{"formula": "InGa₃N₄", "sg": "Cm", "xc": "DFT (r2SCAN)", "vibrational entropy at 50 K [J/(mol K)]": 7.2, "vibrational entropy at 100 K [J/(mol K)]": 33.6, "vibrational entropy at 200 K [J/(mol K)]": 91.2, "vibrational entropy at 298 K [J/(mol K)]": 142.4, "vibrational entropy at 600 K [J/(mol K)]": 258.4, "vibrational entropy at 1000 K [J/(mol K)]": 354.4}
{"formula": "La₂SeSF₂", "sg": "P4mm", "xc": "DFT (r2SCAN)", "vibrational entropy at 50 K [J/(mol K)]": 16.8, "vibrational entropy at 100 K [J/(mol K)]": 60.0, "vibrational entropy at 200 K [J/(mol K)]": 137.4, "vibrational entropy at 298 K [J/(mol K)]": 190.8, "vibrational entropy at 600 K [J/(mol K)]": 291.6, "vibrational entropy at 1000 K [J/(mol K)]": 367.2}
{"formula": "beta-zirconium nitride bromide (ZrNBr)", "xc": "r2SCAN+rVV10", "vibrational entropy at 50 K [J/(mol K)]": 5.7, "vibrational entropy at 100 K [J/(mol K)]": 21.9, "vibrational entropy at 200 K [J/(mol K)]": 51.3, "vibrational entropy at 298 K [J/(mol K)]": 74.1, "vibrational entropy at 600 K [J/(mol K)]": 120.6, "vibrational entropy at 1000 K [J/(mol K)]": 157.5}
{"formula": "Mg₂InCr₃S₈", "sg": "R3̄m", "xc": "DFT (r2SCAN)", "vibrational entropy at 50 K [J/(mol K)]": 21, "vibrational entropy at 100 K [J/(mol K)]": 85, "vibrational entropy at 200 K [J/(mol K)]": 232, "vibrational entropy at 298 K [J/(mol K)]": 347, "vibrational entropy at 600 K [J/(mol K)]": 575, "vibrational entropy at 1000 K [J/(mol K)]": 750}
{"formula": "copper(I) tetracyanoborate (CuBC4N4)", "sg": "P4̄3m", "xc": "DFT (r2SCAN)", "vibrational entropy at 50 K [J/(mol K)]": 24, "vibrational entropy at 100 K [J/(mol K)]": 64, "vibrational entropy at 200 K [J/(mol K)]": 138, "vibrational entropy at 298 K [J/(mol K)]": 198, "vibrational entropy at 600 K [J/(mol K)]": 327, "vibrational entropy at 1000 K [J/(mol K)]": 435}
{"formula": "CoRhF₆", "sg": "P1̄", "xc": "r2SCAN+U", "vibrational entropy at 50 K [J/(mol K)]": 12.0, "vibrational entropy at 100 K [J/(mol K)]": 45.6, "vibrational entropy at 200 K [J/(mol K)]": 118.4, "vibrational entropy at 298 K [J/(mol K)]": 178.4, "vibrational entropy at 600 K [J/(mol K)]": 302.4, "vibrational entropy at 1000 K [J/(mol K)]": 400.8}
{"formula": "Li2Al2Si3O10·2H2O", "sg": "Fdd2", "xc": "DFT (r2SCAN)", "vibrational entropy at 50 K [J/(mol K)]": 21, "vibrational entropy at 100 K [J/(mol K)]": 83, "vibrational entropy at 200 K [J/(mol K)]": 218, "vibrational entropy at 298 K [J/(mol K)]": 338, "vibrational entropy at 600 K [J/(mol K)]": 623, "vibrational entropy at 1000 K [J/(mol K)]": 874}
{"formula": "thallium molybdate (Tl2MoO4)", "sg": "C2", "xc": "DFT (r2SCAN)", "vibrational entropy at 50 K [J/(mol K)]": 66.5, "vibrational entropy at 100 K [J/(mol K)]": 126.7, "vibrational entropy at 200 K [J/(mol K)]": 206.5, "vibrational entropy at 298 K [J/(mol K)]": 260.4, "vibrational entropy at 600 K [J/(mol K)]": 368.9, "vibrational entropy at 1000 K [J/(mol K)]": 454.3}
{"formula": "In₂GeS", "sg": "I4̄2d", "xc": "r2SCAN+rVV10", "vibrational entropy at 50 K [J/(mol K)]": 25.6, "vibrational entropy at 100 K [J/(mol K)]": 60.4, "vibrational entropy at 200 K [J/(mol K)]": 114.4, "vibrational entropy at 298 K [J/(mol K)]": 151.2, "vibrational entropy at 600 K [J/(mol K)]": 218.8, "vibrational entropy at 1000 K [J/(mol K)]": 269.2}
{"formula": "MnFeTi(PO4)3", "sg": "R3c", "xc": "r2SCAN+U", "vibrational entropy at 50 K [J/(mol K)]": 18, "vibrational entropy at 100 K [J/(mol K)]": 70, "vibrational entropy at 200 K [J/(mol K)]": 189, "vibrational entropy at 298 K [J/(mol K)]": 293, "vibrational entropy at 600 K [J/(mol K)]": 535, "vibrational entropy at 1000 K [J/(mol K)]": 743}
{"formula": "CoNi₇Si₈", "sg": "P1̄", "xc": "DFT (r2SCAN)", "vibrational entropy at 50 K [J/(mol K)]": 13, "vibrational entropy at 100 K [J/(mol K)]": 74, "vibrational entropy at 200 K [J/(mol K)]": 229, "vibrational entropy at 298 K [J/(mol K)]": 357, "vibrational entropy at 600 K [J/(mol K)]": 614, "vibrational entropy at 1000 K [J/(mol K)]": 813}
{"formula": "Ta₂Sb₂S₇", "sg": "Imm2", "xc": "r2SCAN+rVV10", "vibrational entropy at 50 K [J/(mol K)]": 38, "vibrational entropy at 100 K [J/(mol K)]": 107, "vibrational entropy at 200 K [J/(mol K)]": 231, "vibrational entropy at 298 K [J/(mol K)]": 324, "vibrational entropy at 600 K [J/(mol K)]": 505, "vibrational entropy at 1000 K [J/(mol K)]": 642}
{"formula": "CuMgO2", "sg": "I41/amd", "xc": "DFT (r2SCAN)", "vibrational entropy at 50 K [J/(mol K)]": 2.4, "vibrational entropy at 100 K [J/(mol K)]": 12.8, "vibrational entropy at 200 K [J/(mol K)]": 42.4, "vibrational entropy at 298 K [J/(mol K)]": 70.4, "vibrational entropy at 600 K [J/(mol K)]": 130.8, "vibrational entropy at 1000 K [J/(mol K)]": 179.6}
{"formula": "NbCoGe", "sg": "Pnma", "xc": "DFT (r2SCAN)", "vibrational entropy at 50 K [J/(mol K)]": 4.8, "vibrational entropy at 100 K [J/(mol K)]": 21.9, "vibrational entropy at 200 K [J/(mol K)]": 57.3, "vibrational entropy at 298 K [J/(mol K)]": 83.4, "vibrational entropy at 600 K [J/(mol K)]": 133.2, "vibrational entropy at 1000 K [J/(mol K)]": 171.0}
{"formula": "IrSe2F", "sg": "C2/m", "xc": "DFT (r2SCAN)", "vibrational entropy at 50 K [J/(mol K)]": 10.8, "vibrational entropy at 100 K [J/(mol K)]": 36.4, "vibrational entropy at 200 K [J/(mol K)]": 84.4, "vibrational entropy at 298 K [J/(mol K)]": 119.2, "vibrational entropy at 600 K [J/(mol K)]": 185.6, "vibrational entropy at 1000 K [J/(mol K)]": 235.6}
{"formula": "Mg4HgS5", "sg": "R3m", "xc": "DFT (r2SCAN)", "vibrational entropy at 50 K [J/(mol K)]": 40, "vibrational entropy at 100 K [J/(mol K)]": 98, "vibrational entropy at 200 K [J/(mol K)]": 208, "vibrational entropy at 298 K [J/(mol K)]": 292, "vibrational entropy at 600 K [J/(mol K)]": 455, "vibrational entropy at 1000 K [J/(mol K)]": 580}
{"formula": "MgCoSiO4", "sg": "Pnma", "xc": "r2SCAN+U", "vibrational entropy at 50 K [J/(mol K)]": 3.5, "vibrational entropy at 100 K [J/(mol K)]": 18.9, "vibrational entropy at 200 K [J/(mol K)]": 63.7, "vibrational entropy at 298 K [J/(mol K)]": 106.4, "vibrational entropy at 600 K [J/(mol K)]": 204.4, "vibrational entropy at 1000 K [J/(mol K)]": 287.0}
{"formula": "Ca₃Se₂S", "sg": "P3̄m1", "xc": "r2SCAN+rVV10", "vibrational entropy at 50 K [J/(mol K)]": 13.8, "vibrational entropy at 100 K [J/(mol K)]": 58.2, "vibrational entropy at 200 K [J/(mol K)]": 137.4, "vibrational entropy at 298 K [J/(mol K)]": 192.0, "vibrational entropy at 600 K [J/(mol K)]": 293.4, "vibrational entropy at 1000 K [J/(mol K)]": 369.0}
{"formula": "SrBiCuOSe₂", "sg": "P2₁/m", "xc": "DFT (r2SCAN)", "vibrational entropy at 50 K [J/(mol K)]": 37.8, "vibrational entropy at 100 K [J/(mol K)]": 96.6, "vibrational entropy at 200 K [J/(mol K)]": 179.4, "vibrational entropy at 298 K [J/(mol K)]": 234.0, "vibrational entropy at 600 K [J/(mol K)]": 334.8, "vibrational entropy at 1000 K [J/(mol K)]": 410.4}
{"formula": "platinum diselenide (PtSe2)", "sg": "R3̄m", "xc": "r2SCAN+rVV10", "vibrational entropy at 50 K [J/(mol K)]": 11.4, "vibrational entropy at 100 K [J/(mol K)]": 34.2, "vibrational entropy at 200 K [J/(mol K)]": 74.1, "vibrational entropy at 298 K [J/(mol K)]": 101.4, "vibrational entropy at 600 K [J/(mol K)]": 152.1, "vibrational entropy at 1000 K [J/(mol K)]": 189.9}
{"formula": "scandium(III) sulfide (Sc2S3)", "sg": "Pnma", "xc": "DFT (r2SCAN)", "vibrational entropy at 50 K [J/(mol K)]": 9.0, "vibrational entropy at 100 K [J/(mol K)]": 36.5, "vibrational entropy at 200 K [J/(mol K)]": 93.5, "vibrational entropy at 298 K [J/(mol K)]": 136.0, "vibrational entropy at 600 K [J/(mol K)]": 218.5, "vibrational entropy at 1000 K [J/(mol K)]": 281.0, "measured": "Sc2S3 (Fddd): standard entropy 29.5 cal/(mol K) (298 K)"}
{"formula": "LiMg₂ReN₄", "sg": "Pmn2₁", "xc": "DFT (r2SCAN)", "vibrational entropy at 50 K [J/(mol K)]": 6.4, "vibrational entropy at 100 K [J/(mol K)]": 27.2, "vibrational entropy at 200 K [J/(mol K)]": 80.0, "vibrational entropy at 298 K [J/(mol K)]": 129.6, "vibrational entropy at 600 K [J/(mol K)]": 243.2, "vibrational entropy at 1000 K [J/(mol K)]": 338.4}
{"formula": "Mg₂ZnN₂", "sg": "C2/m", "xc": "DFT (r2SCAN)", "vibrational entropy at 50 K [J/(mol K)]": 5.0, "vibrational entropy at 100 K [J/(mol K)]": 21.5, "vibrational entropy at 200 K [J/(mol K)]": 59.5, "vibrational entropy at 298 K [J/(mol K)]": 93.5, "vibrational entropy at 600 K [J/(mol K)]": 168.5, "vibrational entropy at 1000 K [J/(mol K)]": 229.5}
{"formula": "FePS", "sg": "Pmn21", "xc": "DFT (r2SCAN)", "vibrational entropy at 50 K [J/(mol K)]": 0.9, "vibrational entropy at 100 K [J/(mol K)]": 7.8, "vibrational entropy at 200 K [J/(mol K)]": 31.8, "vibrational entropy at 298 K [J/(mol K)]": 54.0, "vibrational entropy at 600 K [J/(mol K)]": 101.1, "vibrational entropy at 1000 K [J/(mol K)]": 138.0}
{"formula": "Ca₂Mn₂O₂SeS", "sg": "Cm", "xc": "DFT (r2SCAN)", "vibrational entropy at 50 K [J/(mol K)]": 19.2, "vibrational entropy at 100 K [J/(mol K)]": 67.2, "vibrational entropy at 200 K [J/(mol K)]": 156.0, "vibrational entropy at 298 K [J/(mol K)]": 221.6, "vibrational entropy at 600 K [J/(mol K)]": 352.0, "vibrational entropy at 1000 K [J/(mol K)]": 452.0}
{"formula": "CuIn5S8", "sg": "F-43m", "xc": "DFT (r2SCAN)", "vibrational entropy at 50 K [J/(mol K)]": 53, "vibrational entropy at 100 K [J/(mol K)]": 154, "vibrational entropy at 200 K [J/(mol K)]": 326, "vibrational entropy at 298 K [J/(mol K)]": 449, "vibrational entropy at 600 K [J/(mol K)]": 683, "vibrational entropy at 1000 K [J/(mol K)]": 860}
{"formula": "CuCd₂GaSe₄", "sg": "I4̄2m", "xc": "r2SCAN+rVV10", "vibrational entropy at 50 K [J/(mol K)]": 53.6, "vibrational entropy at 100 K [J/(mol K)]": 129.6, "vibrational entropy at 200 K [J/(mol K)]": 243.2, "vibrational entropy at 298 K [J/(mol K)]": 317.6, "vibrational entropy at 600 K [J/(mol K)]": 453.6, "vibrational entropy at 1000 K [J/(mol K)]": 555.2}
{"formula": "HfZrS6", "sg": "Pm", "xc": "r2SCAN+rVV10", "vibrational entropy at 50 K [J/(mol K)]": 17.6, "vibrational entropy at 100 K [J/(mol K)]": 60.8, "vibrational entropy at 200 K [J/(mol K)]": 148.8, "vibrational entropy at 298 K [J/(mol K)]": 215.2, "vibrational entropy at 600 K [J/(mol K)]": 345.6, "vibrational entropy at 1000 K [J/(mol K)]": 445.6}
{"formula": "In₂VTe₄", "sg": "P3̄m1", "xc": "r2SCAN+rVV10", "vibrational entropy at 50 K [J/(mol K)]": 55.3, "vibrational entropy at 100 K [J/(mol K)]": 130.2, "vibrational entropy at 200 K [J/(mol K)]": 234.5, "vibrational entropy at 298 K [J/(mol K)]": 301.0, "vibrational entropy at 600 K [J/(mol K)]": 420.7, "vibrational entropy at 1000 K [J/(mol K)]": 509.6}
{"formula": "Ba₂GeAs₂", "sg": "P2₁/c", "xc": "r2SCAN+rVV10", "vibrational entropy at 50 K [J/(mol K)]": 34.0, "vibrational entropy at 100 K [J/(mol K)]": 89.5, "vibrational entropy at 200 K [J/(mol K)]": 164.0, "vibrational entropy at 298 K [J/(mol K)]": 211.5, "vibrational entropy at 600 K [J/(mol K)]": 297.0, "vibrational entropy at 1000 K [J/(mol K)]": 360.0}
{"formula": "YSbSe₃", "sg": "P2₁/m", "xc": "r2SCAN+rVV10", "vibrational entropy at 50 K [J/(mol K)]": 28.5, "vibrational entropy at 100 K [J/(mol K)]": 79.5, "vibrational entropy at 200 K [J/(mol K)]": 153.0, "vibrational entropy at 298 K [J/(mol K)]": 200.0, "vibrational entropy at 600 K [J/(mol K)]": 285.5, "vibrational entropy at 1000 K [J/(mol K)]": 349.0}
{"formula": "PdP₂O₇", "sg": "P2₁/c", "xc": "DFT (r2SCAN)", "vibrational entropy at 50 K [J/(mol K)]": 7, "vibrational entropy at 100 K [J/(mol K)]": 31, "vibrational entropy at 200 K [J/(mol K)]": 89, "vibrational entropy at 298 K [J/(mol K)]": 143, "vibrational entropy at 600 K [J/(mol K)]": 273, "vibrational entropy at 1000 K [J/(mol K)]": 388}